First-principles data

formula; symmetry; system; method; lowest optical phonon at the zone centre (negative if imaginary) [cm⁻¹]
WMoTiC3; P-6; -; r²SCAN; 154.2
Ag5Cd4; I4/mmm; -; PET-OMAD-S (machine-learned potential); 77.72
In3GaSe3S; R3m; +3% shear strain between [1-100] and [0001]; r2SCAN+D3(BJ); 12.68
TiSnTaSe₆; #156; (101̄0) in-plane biaxial strain of -1%; rVV10; 20.67